Y3RuAg in C2/m | r2SCAN | elastic constant C46 1.0 GPa
Ag4Bi2O5 in Pnna | r2SCAN | elastic constant C44 19.1 GPa | elastic constant C55 11.6 GPa | elastic constant C66 24.0 GPa
V6AlAs in Pm-3 | r2SCAN | elastic constant C11 290 GPa | elastic constant C12 134 GPa | elastic constant C44 56.2 GPa
C6H8K2O8 in P21/c | r2SCAN+rVV10 | elastic constant C11 46.8 GPa | elastic constant C12 8.6 GPa | elastic constant C13 21.4 GPa | elastic constant C22 51.3 GPa | elastic constant C23 31.3 GPa | elastic constant C33 67.9 GPa